Calculated properties

DyAgSi (space group P-62m) by r2SCAN meta-GGA → modulus of elasticity in shear 60 GPa, modulus of elasticity in tension 149 GPa
Rh4Sn3Sb (space group Pm) by r2SCAN meta-GGA → modulus of elasticity in shear 49.5 GPa, modulus of elasticity in tension 133 GPa, ν 0.34, calculated density 9.91 g/cc, bulk modulus under hydrostatic loading 131 GPa, A<sub>U</sub> 2.3
In<sub>12</sub>CuCa<sub>4</sub> (space group Im-3m) by r2SCAN meta-GGA → modulus of elasticity in shear 23.0 GPa, modulus of elasticity in tension 59.2 GPa, ν 0.29, calculated density 6.26 g/cc, bulk modulus under hydrostatic loading 46.7 GPa, A<sub>U</sub> 0.01
BiAg<sub>3</sub>F<sub>6</sub> (space group P2<sub>1</sub>/c) by r2SCAN meta-GGA → modulus of elasticity in shear 7.2 GPa, modulus of elasticity in tension 20.5 GPa, ν 0.43, calculated density 6.74 g/cc, bulk modulus under hydrostatic loading 37.4 GPa, A<sub>U</sub> 1.9
Y<sub>4</sub>Sb<sub>2</sub>TeSe (space group P2/m) by r2SCAN+rVV10 → modulus of elasticity in shear 41.5 GPa, modulus of elasticity in tension 104 GPa, ν 0.25, calculated density 5.98 g/cc, bulk modulus under hydrostatic loading 69.5 GPa, A<sub>U</sub> 1.4
Zr2Zn2Al (space group Cmmm) by r2SCAN meta-GGA → modulus of elasticity in shear 69.9 GPa, modulus of elasticity in tension 174 GPa, ν 0.24, calculated density 6.34 g/cc, bulk modulus under hydrostatic loading 113 GPa, A<sub>U</sub> 0.45
silver zinc cobalt fluoride (AgZnCoF6) (space group Cc) by r2SCAN+U → modulus of elasticity in shear 14.3 GPa, modulus of elasticity in tension 39.4 GPa, ν 0.38, calculated density 4.78 g/cc, bulk modulus under hydrostatic loading 46.1 GPa, A<sub>U</sub> 1.7
InMg<sub>2</sub>SrSi (space group I4mm) by r2SCAN meta-GGA → modulus of elasticity in shear 36.5 GPa, modulus of elasticity in tension 87.1 GPa, ν 0.19, calculated density 3.69 g/cc, bulk modulus under hydrostatic loading 47.1 GPa, A<sub>U</sub> 0.14
SnSc<sub>3</sub>B (space group Pm-3m) by r2SCAN meta-GGA → modulus of elasticity in shear 74.9 GPa, modulus of elasticity in tension 175 GPa, ν 0.17, calculated density 4.37 g/cc, bulk modulus under hydrostatic loading 88.1 GPa, A<sub>U</sub> 0.10
Ir<sub>4</sub>TiMg<sub>3</sub> (space group P4/mmm) by r2SCAN meta-GGA → modulus of elasticity in shear 94.6 GPa, modulus of elasticity in tension 242 GPa, ν 0.28, calculated density 12.6 g/cc, bulk modulus under hydrostatic loading 181 GPa, A<sub>U</sub> 0.15
NiWSrP<sub>2</sub> (space group I-4m2) by r2SCAN meta-GGA → modulus of elasticity in shear 40.5 GPa, modulus of elasticity in tension 105 GPa, ν 0.30, calculated density 6.99 g/cc, bulk modulus under hydrostatic loading 85.6 GPa, A<sub>U</sub> 1.3
NiNaSbO<sub>4</sub> (space group Imma) by r2SCAN meta-GGA → modulus of elasticity in shear 44 GPa, modulus of elasticity in tension 117 GPa
CaAl2SiO6 (space group Cc) by r2SCAN meta-GGA → modulus of elasticity in shear 89.4 GPa, modulus of elasticity in tension 223 GPa, ν 0.25, calculated density 3.44 g/cc, bulk modulus under hydrostatic loading 145 GPa, A<sub>U</sub> 0.21; vs expt.: CaAl2SiO6 (phase not stated): density 3.438 g/cm³ (298 K)
Ru<sub>5</sub>MnTi<sub>6</sub> (space group Immm) by r2SCAN meta-GGA → modulus of elasticity in shear 113 GPa, modulus of elasticity in tension 290 GPa
In<sub>3</sub>CdAsTe<sub>4</sub> (space group P1) by r2SCAN+rVV10 → modulus of elasticity in shear 17 GPa, modulus of elasticity in tension 44 GPa
Al<sub>4</sub>Cu<sub>2</sub>Zr<sub>3</sub> (space group C2/m) by r2SCAN meta-GGA → modulus of elasticity in shear 81.2 GPa, modulus of elasticity in tension 199 GPa, ν 0.23, calculated density 5.46 g/cc, bulk modulus under hydrostatic loading 121 GPa, A<sub>U</sub> 0.45
BaCuCO<sub>3</sub>F<sub>2</sub> (space group Pbcm) by r2SCAN meta-GGA → modulus of elasticity in shear 36.3 GPa, modulus of elasticity in tension 92.9 GPa, ν 0.28, calculated density 4.98 g/cc, bulk modulus under hydrostatic loading 68.8 GPa, A<sub>U</sub> 0.25
Ga<sub>6</sub>Co<sub>6</sub>Y (space group Immm) by r2SCAN meta-GGA → modulus of elasticity in shear 76 GPa, modulus of elasticity in tension 192 GPa
GaPd<sub>2</sub>CaGe (space group P4/nmm) by r2SCAN meta-GGA → modulus of elasticity in shear 23.1 GPa, modulus of elasticity in tension 64.3 GPa, ν 0.39, calculated density 7.01 g/cc, bulk modulus under hydrostatic loading 94.8 GPa, A<sub>U</sub> 0.97
Nb<sub>2</sub>SrLi<sub>2</sub>O<sub>7</sub> (space group I4/mmm) by r2SCAN meta-GGA → modulus of elasticity in shear 74.5 GPa, modulus of elasticity in tension 184 GPa, ν 0.23, calculated density 4.70 g/cc, bulk modulus under hydrostatic loading 92.1 GPa, A<sub>U</sub> 1.4
Sc3Ag4Ge2Si2 (space group Immm) by r2SCAN meta-GGA → modulus of elasticity in shear 54.4 GPa, modulus of elasticity in tension 139 GPa, ν 0.28, calculated density 6.45 g/cc, bulk modulus under hydrostatic loading 106 GPa, A<sub>U</sub> 0.16
half-Heusler LiMgSb (space group F-43m) by r2SCAN meta-GGA → modulus of elasticity in shear 29 GPa, modulus of elasticity in tension 71 GPa
Co<sub>4</sub>CuSe<sub>8</sub> (space group F-43m) by r2SCAN meta-GGA → modulus of elasticity in shear 22 GPa, modulus of elasticity in tension 59 GPa
Nb4CS5 (space group C2/m) by r2SCAN meta-GGA → modulus of elasticity in shear 62.8 GPa, modulus of elasticity in tension 153 GPa, ν 0.22, calculated density 5.19 g/cc, bulk modulus under hydrostatic loading 88.0 GPa, A<sub>U</sub> 0.45
ZrCuSiAs-type LaMnAsO (space group P4/nmm) by r2SCAN meta-GGA → modulus of elasticity in shear 43 GPa, modulus of elasticity in tension 108 GPa
Cu<sub>3</sub>Ba<sub>2</sub>F<sub>12</sub> (space group P-1) by r2SCAN meta-GGA → modulus of elasticity in shear 29.0 GPa, modulus of elasticity in tension 75.4 GPa, ν 0.30, calculated density 5.16 g/cc, bulk modulus under hydrostatic loading 61.7 GPa, A<sub>U</sub> 0.56
Ti<sub>9</sub>NaS<sub>16</sub> (space group P-3m1) by r2SCAN meta-GGA → modulus of elasticity in shear 26 GPa, modulus of elasticity in tension 64 GPa
Sn<sub>2</sub>PdNiLa (space group P4/nmm) by r2SCAN meta-GGA → modulus of elasticity in shear 32.0 GPa, modulus of elasticity in tension 86.8 GPa, ν 0.36, calculated density 8.43 g/cc, bulk modulus under hydrostatic loading 101 GPa
FeMoO4F (space group P4/nmm) by r2SCAN+U → modulus of elasticity in shear 46.1 GPa, modulus of elasticity in tension 120 GPa, ν 0.30, calculated density 4.11 g/cc, bulk modulus under hydrostatic loading 97.6 GPa, A<sub>U</sub> 0.61
InNiO<sub>3</sub> (space group R3c) by r2SCAN+U → modulus of elasticity in shear 68.0 GPa, modulus of elasticity in tension 179 GPa, ν 0.32, calculated density 6.92 g/cc, bulk modulus under hydrostatic loading 158 GPa, A<sub>U</sub> 0.16
Rh<sub>3</sub>YC (space group Pm-3m) by r2SCAN meta-GGA → modulus of elasticity in shear 82.2 GPa, modulus of elasticity in tension 218 GPa, ν 0.33, calculated density 9.51 g/cc, bulk modulus under hydrostatic loading 213 GPa, A<sub>U</sub> 0.00
Ga<sub>3</sub>Ru<sub>3</sub>Ti (space group Cmcm) by r2SCAN meta-GGA → modulus of elasticity in shear 102 GPa, modulus of elasticity in tension 262 GPa